First-principles data

Within r2SCAN, hexagonal Mg₃PtAu₂Ga₃ (space group P-62m, #189) is found to have a width of the hyperbolic region of 0.00 eV and an avg. Im ε_inter for λ from 800 to 2500 nm of 55.
orthorhombic Y₂Ga₃Si (space group Pmm2, #25) was studied in r2SCAN, where its stiffness matrix element C11 equals 129 GPa, its stiffness matrix element C12 equals 39.5 GPa, its stiffness matrix element C13 equals 39.6 GPa, its stiffness matrix element C22 equals 201 GPa, its stiffness matrix element C23 equals 63.3 GPa and its stiffness matrix element C33 equals 207 GPa.
Within r2SCAN, AgPdV2S4 (space group P-3m1) is found to have a volume of 16.6 Å3/atom.
monoclinic Y₃ZnAl₃ (space group C2/m, #12) was studied in r2SCAN, where its stiffness matrix element C44 equals 67.3 GPa, its stiffness matrix element C55 equals 40.1 GPa, its stiffness matrix element C66 equals 48.1 GPa, its stiffness matrix element C15 equals 3.4 GPa, its stiffness matrix element C25 equals -1.1 GPa and its stiffness matrix element C35 equals 2.4 GPa.